DFT results

formula; symmetry; system; functional; remark; result
Y₄GeTe₄; C2/m; -; r²SCAN+rVV10; -; "energy above hull (E_hull) 0.0 meV atom⁻¹; E_coh 5.07 eV per atom; electronic density of states at the Fermi level N(EF) 0.014 per eV per atom; bare linear specific-heat coefficient γb 0.27 mJ/(mol K²); ρ_calc 5.56 g/cm³; formation energy with SOC -1.572 eV per atom"
HfVS₂Te₂; P-6m2; fixed HfMoS₂Te₂ cell; PBEsol+DMFT; -; electronic specific-heat coefficient γ 21.768 mJ/(mol K²)
SrNi₂Ge₂; I4/mmm; -; PBEsol+DMFT; -; electronic specific-heat coefficient γ 8.575 mJ/(mol K²)
Mo4N3; I4/mmm; on the lattice of Ti4N3; PBEsol+DMFT; -; electronic specific-heat coefficient γ 19.495 mJ/(mol K²)
ThHf₂N₄; Cmcm; -; DFT-r2SCAN; -; "energy above hull (E_hull) 0.0 meV atom⁻¹; E_coh 7.30 eV per atom; electronic density of states at the Fermi level N(EF) 0.016 per eV per atom; bare linear specific-heat coefficient γb 0.28 mJ/(mol K²); ρ_calc 11.52 g/cm³; formation energy with SOC -1.900 eV per atom"
VFe₃As₄; Pm; -; DFT-r2SCAN; -; "energy above hull (E_hull) 29 meV atom⁻¹; E_coh 3.98 eV per atom; electronic density of states at the Fermi level N(EF) 0.15 per eV per atom; bare linear specific-heat coefficient γb 2.72 mJ/(mol K²); ρ_calc 7.33 g/cm³"
SrZr₃O₄F₆; Fm-3m; -; DFT-r2SCAN; -; "heat capacity at 50 K and constant volume 36 J/(mol K); heat capacity at 100 K and constant volume 113 J/(mol K); heat capacity at 200 K and constant volume 225 J/(mol K); heat capacity at 298 K and constant volume 279 J/(mol K); heat capacity at 600 K and constant volume 329 J/(mol K); heat capacity at 1000 K and constant volume 342 J/(mol K)"
Ag₂Hg₂GeO₅; C2; -; PET-MAD, harmonic, on a structure that the potential relaxed and DFT didn't; -; "upper-to-lower edge frequency ratio of the lowest phonon band gap (machine-learning potential, 1 if no gap) 1.06; MLIP zero-point energy E_ZPE 50.8 meV atom⁻¹; MLIP vibrational entropy S_vib at 298 K 303 J/(mol K)"
ordered Hf₀.₇₅Zr₀.₂₅O₂; I-42m; -; r²SCAN, harmonic, at constant volume; -; harmonic vibrational heat capacity at 298 K calculated with r2SCAN 56.7 J/(mol K)
Ti₂V₂CN₃; Cmmm; +1.2% axial strain in the [001] direction; PBEsol+DMFT; -; electronic specific-heat coefficient γ 14.464 mJ/(mol K²)
Zn0.36Mg0.27Sn0.22In0.15O1.29 glass; -; -; r²SCAN+rVV10; a learned potential made the glass; "S_vib at T = 300 K 2.48 k_B per atom; zero-point energy 64.1 meV atom⁻¹"
Sr₂Pd₄Ga₃; Cmce; -; DFT-r2SCAN; -; "energy above hull (E_hull) 62 meV atom⁻¹; E_coh 3.89 eV per atom; electronic density of states at the Fermi level N(EF) 0.40 per eV per atom; bare linear specific-heat coefficient γb 8.55 mJ/(mol K²); ρ_calc 7.77 g/cm³"
cesium permanganate (CsMnO₄); Pnma; -; DFT-r2SCAN; -; "heat capacity at 50 K and constant volume 50.4 J/(mol K); heat capacity at 100 K and constant volume 71.4 J/(mol K); heat capacity at 200 K and constant volume 95.4 J/(mol K); heat capacity at 298 K and constant volume 111.0 J/(mol K); heat capacity at 600 K and constant volume 134.4 J/(mol K); heat capacity at 1000 K and constant volume 143.4 J/(mol K)"
cobaltkieserite (CoSO₄·H₂O); -; -; r²SCAN+U; -; "vib. entropy (50 K) 9.0 J/(mol K); vib. entropy (100 K) 33.3 J/(mol K); vib. entropy (200 K) 86.4 J/(mol K); vib. entropy (298 K) 131.4 J/(mol K); vib. entropy (600 K) 237.6 J/(mol K); vib. entropy (1000 K) 332.1 J/(mol K)"
FeAl3Si2; Pbcn; -; r²SCAN+DMFT at 600 K with a fixed double counting; -; "DMFT magnetic-ion character of the band-edge states (lesser of the two edge values, 0 if there is no gap or a broad band defines it) 0.00 %; electronic heat capacity coefficient by DMFT 4.2 mJ/(mol K²)"
Rh₂MnSi; Fm-3m; -; DFT-r2SCAN; -; "energy above hull (E_hull) 0.0 meV atom⁻¹; E_coh 5.44 eV per atom; electronic density of states at the Fermi level N(EF) 0.27 per eV per atom; bare linear specific-heat coefficient γb 2.56 mJ/(mol K²); ρ_calc 9.12 g/cm³"
Y₂PdAu; P2₁/m; -; DFT-r2SCAN; -; "energy above hull (E_hull) 0.0 meV atom⁻¹; E_coh 4.88 eV per atom; electronic density of states at the Fermi level N(EF) 0.55 per eV per atom; bare linear specific-heat coefficient γb 5.20 mJ/(mol K²); ρ_calc 8.64 g/cm³; formation energy with SOC -0.963 eV per atom"
amorphous Si₂₀.₃Al₉.₂B₆.₉Zr₁.₉O₄₈.₁N₁₃.₆; -; -; r²SCAN+rVV10; a learned potential made the glass; "S_vib at T = 300 K 1.58 k_B per atom; zero-point energy 106 meV atom⁻¹"
In2Sn2Bi; P-3m1; -; r²SCAN+rVV10; -; "energy above hull (E_hull) 138 meV atom⁻¹; E_coh 2.83 eV per atom; electronic density of states at the Fermi level N(EF) 0.52 per eV per atom; bare linear specific-heat coefficient γb 6.15 mJ/(mol K²); ρ_calc 8.19 g/cm³; formation energy with SOC 0.124 eV per atom"
NiAuZn₄; C2/m; -; DFT-r2SCAN; -; "energy above hull (E_hull) 49 meV atom⁻¹; E_coh 2.49 eV per atom; electronic density of states at the Fermi level N(EF) 0.32 per eV per atom; bare linear specific-heat coefficient γb 4.56 mJ/(mol K²); ρ_calc 10.44 g/cm³; formation energy with SOC -0.172 eV per atom"
Pd₅PtZn₆; Immm; -; DFT-r2SCAN; -; "energy above hull (E_hull) 9 meV atom⁻¹; E_coh 3.51 eV per atom; electronic density of states at the Fermi level N(EF) 0.30 per eV per atom; bare linear specific-heat coefficient γb 8.5 mJ/(mol K²); ρ_calc 11.1 g/cm³; formation energy with SOC -0.589 eV per atom"
SrPd₂Si; Pmmn; -; DFT-r2SCAN; -; "energy above hull (E_hull) 23 meV atom⁻¹; E_coh 4.43 eV per atom; electronic density of states at the Fermi level N(EF) 0.36 per eV per atom; bare linear specific-heat coefficient γb 3.36 mJ/(mol K²); ρ_calc 6.42 g/cm³"
CrReO₄; C2/m; -; r²SCAN+U; -; "vib. entropy (50 K) 3.0 J/(mol K); vib. entropy (100 K) 16.2 J/(mol K); vib. entropy (200 K) 53.4 J/(mol K); vib. entropy (298 K) 90.0 J/(mol K); vib. entropy (600 K) 176.4 J/(mol K); vib. entropy (1000 K) 248.4 J/(mol K)"
SrY2Mg3; P4/mmm; -; DFT-r2SCAN; -; "energy above hull (E_hull) 25 meV atom⁻¹; E_coh 2.61 eV per atom; electronic density of states at the Fermi level N(EF) 0.87 per eV per atom; bare linear specific-heat coefficient γb 12.36 mJ/(mol K²); ρ_calc 3.07 g/cm³"
HfNb₁₁; Cmmm; -; DFT-r2SCAN; -; "energy above hull (E_hull) 22 meV atom⁻¹; E_coh 6.40 eV per atom; electronic density of states at the Fermi level N(EF) 1.40 per eV per atom; bare linear specific-heat coefficient γb 39.6 mJ/(mol K²); ρ_calc 9.06 g/cm³; formation energy with SOC 0.020 eV per atom"
AlZr₄N₂S; P-6m2; -; DFT-r2SCAN; -; "energy above hull (E_hull) 81 meV atom⁻¹; E_coh 6.36 eV per atom; electronic density of states at the Fermi level N(EF) 0.34 per eV per atom; bare linear specific-heat coefficient γb 6.40 mJ/(mol K²); ρ_calc 5.98 g/cm³"
Ba4Ru3NbO12; R-3m; -; DFT-r2SCAN; -; "energy above hull (E_hull) 0.0 meV atom⁻¹; E_coh 5.76 eV per atom; electronic density of states at the Fermi level N(EF) 0.26 per eV per atom; bare linear specific-heat coefficient γb 12.2 mJ/(mol K²); ρ_calc 6.87 g/cm³"
CaMgPb; Pnma; -; PET-OMAD-S (machine-learned potential); -; "min. optical phonon freq. at Γ (imag. as negative) 44.92 cm^-1; directionally averaged linear coefficient of thermal expansion (CTE) at 300 K 21.37 ppm/°C; macroscopic Grüneisen parameter at 300 K 1.582; isobaric heat capacity at 300 K 74.22 J/(mol K); entropy at 298.15 K 120.45 J/(mol K)"
Ba₂TiS₂Te₂; I4/mmm; fixed Ba₂ZrS₂Te₂ cell; PBEsol+DMFT; -; electronic specific-heat coefficient γ 2.632 mJ/(mol K²)
ordered Ge₀.₅Si₀.₅O₂; P3₁21; -; DFT-r2SCAN; -; "vib. entropy (50 K) 3.6 J/(mol K); vib. entropy (100 K) 12.3 J/(mol K); vib. entropy (200 K) 31.5 J/(mol K); vib. entropy (298 K) 48.6 J/(mol K); vib. entropy (600 K) 88.2 J/(mol K); vib. entropy (1000 K) 123.0 J/(mol K)"
NiAl3SiN5; P-42m; -; PET-MAD, harmonic, at constant volume, on a structure that the potential relaxed and DFT didn't; -; harmonic heat capacity at 298 K by a learned potential 150 J/(mol K)
trifluorosulfonium tetrafluoroborate ((SF₃)(BF₄)); P2₁3; -; a learned potential, harmonic, on a structure that the potential relaxed and DFT didn't; -; "upper-to-lower edge frequency ratio of the lowest phonon band gap (machine-learning potential, 1 if no gap) 1.14; MLIP zero-point energy E_ZPE 81.1 meV atom⁻¹; MLIP vibrational entropy S_vib at 298 K 216.9 J/(mol K)"